Computed values

| Formula | Space group | Functional | Result |
|---|---|---|---|
| BaHf₃S₆ | C2/m | PBEsol | V/N 24.7 Å3/atom |
| AcPd2Ga3 | P6/mmm | r2SCAN | crystallographic density Dx 9.37 g/cm³; decomposition energy (negative if stable) 37 meV/atom; atomisation energy per atom 4.12 eV/atom; DOS(EF) 0.39 per eV per atom |
| TaCo₂Ag | P4/mmm | LDA | formation energy -0.01 eV/atom |
| CdFeInS4 | P3m1 | r2SCAN | net magnetization 0.00 μB per atom |